Calculated properties

According to r2SCAN meta-GGA, KTi2F7 (space group I4/mmm) has a net magnetic moment of 0.00 μB per formula unit.